Simulation summary

At the r2SCAN meta-GGA level, the tantalum 4f core state in L12 Rh₃Ta (reference: tantalum, in space group 229) shows a binding energy with respect to EF of 23.34 eV, a XPS chemical shift of 1.74 eV, an initial-state BE shift of 1.56 eV and a relaxation contribution to the binding energy shift of 0.18 eV.

At the r2SCAN meta-GGA level, the tellurium 3d core state in tetragonal Hf₅Te₄ (I4/m) (reference: NiTe2, in space group 164) shows a binding energy with respect to EF of 573.27 eV, a XPS chemical shift of 0.65 eV, an initial-state BE shift of 0.04 eV and a relaxation contribution to the binding energy shift of 0.61 eV.